Crystal; Space group; Functional; Computed smallest direct gap [eV]
NaLiPuCl6; #163; HSE06 hybrid DFT; 2.78